At the DFT (r2SCAN) level, Sc$_2$NO [R-3m, No. 166] shows a cell volume (hexagonal axes, 12 atoms) of 135.2 Å³ and a volume per atom of 11.27 Å³.